Simulation summary

formula  method  energy lowering from the trial's own spin structure to the most stable one found, whether collinear or non-collinear [meV per magnetic atom]  stabilisation energy of non-collinear magnetic order at fixed crystal structure [meV per magnetic atom]  energy gain of noncollinear order over the lowest collinear state [meV per magnetic atom]  E(lowest coplanar or collinear) − E(noncoplanar) [meV per magnetic atom]  energy gain of the most stable spin configuration, collinear or otherwise, over ferromagnetic alignment [meV per magnetic atom]  net magnetization μ₀M with unconstrained spin directions [T]
wolframite-type MnMoO4  r2SCAN+U  0.0  0.0  0.0  0.0  6.5  0.00